DFT results

1. Mg2Zn5O7 (R3m, #160): HISS theoretical E_g^dir 3.700 eV
2. LaRh2Sn2 (P4/nmm, #129): PBEsol + SOC λ_ep 0.62, share of the total EPC constant due to the three lowest-frequency phonon branches 33 %, superconducting critical temperature T_c 1.7 K, T_c (anisotropic) 1.8 K, superconducting transition temperature from the McMillan formula 1.9 K, Tc (Allen-Dynes) 1.9 K
3. Ag2As (P4/nmm, #129): r2SCAN+rVV10 ΔH_f 0.13 eV atom⁻¹
4. Ruddlesden-Popper Ba3Zr2S7 (I4/mmm, #139), electron carriers: r2SCAN + SOC (remark: The undoped crystal's own electrons and holes change the coefficient by 10 μV/K or more up to 10¹⁸ per cm³ at 900 K, and the second set's often at heavier doping and lower temperature too. Those values hang on the gap, and on giving electrons and holes the same relaxation time. r2SCAN usually makes a gap too narrow. HSE06 gives these bands a gap of 1.24 eV) highest power factor normalised by the relaxation time at room temperature 6.7 ×10¹⁰ W/(m K² s), highest power factor normalised by the relaxation time at 600 K 16 ×10¹⁰ W/(m K² s), highest power factor normalised by the relaxation time at 900 K 24 ×10¹⁰ W/(m K² s)
5. Be2ZnSe3 (Cc, #9), substitutional Sb on the Se site (Sb_Se) (site 1 of 3), 1 out of 18: HSE06 (remark: doubtful: it includes the strain energy of another functional's geometry) substitution energy E_sub 3.37 eV
6. TaFeB4 (P6/mmm, #191): r2SCAN N(E_F) including spin-orbit coupling 0.20 per eV per atom, E_coh with spin-orbit coupling 6.50 eV atom⁻¹
7. Ba2AuSi3 (Fmmm, #69): r2SCAN elastic modulus c44 35.0 GPa, elastic modulus c55 55.5 GPa, elastic modulus c66 34.7 GPa
8. Cs2AuO2 (I4/mmm, #139): r2SCAN+rVV10 5p-projected electron count per Cs site in the occupied bands 5.9, centre of gravity of the occupied Cs 5p states with respect to the top of the valence band -8.34 eV, 5d-projected electron count per Au site in the occupied bands 9.3, centre of gravity of the occupied Au 5d states with respect to the top of the valence band -4.06 eV, 2p-projected electron count per O site in the occupied bands 5.3, centre of gravity of the occupied O 2p states with respect to the top of the valence band -2.62 eV